Calculated properties

* PbSi₃C₂Ge₂ in R3m, #160: GGA-PBEsol unit cell volume (hexagonal axes) 388.6 Å³, number of atoms in the cell 24
* KOs2O6 in Fd-3m: HSEsol unit cell volume (Z = 8) 1004 Å³
* ordered InP₀.₅Sb₀.₅ in P-4m2, #115: r²SCAN unit cell volume (8 atoms) 241.6 Å³, volume per atom 30.19 Å³
* AlRb₅O₄ in Pnma, #62: r²SCAN unit cell volume (40 atoms) 881.2 Å³